## Sr2Y2AgAuSe6 in Amm2, #38
PBEsol results
volume of the conventional unit cell (Z = 2): 588.5 Å³
volume per atom: 24.52 Å³